Calculated properties

HSE06 gives triclinic AlAsSSe$_3$ in P1, triclinic ([010] axis strained uniaxially by -0.8%) a distance from As to its farthest first-shell neighbor of 2.333 Å and an average transverse strain of 0.150 %.

r2SCAN gives orthorhombic Ga$_7$N$_3$As$_3$Sb in Imm2, orthorhombic ([100] axis strained uniaxially by -1%) a distance from As to its farthest first-shell neighbor of 2.393 Å and an average transverse strain of 0.244 %.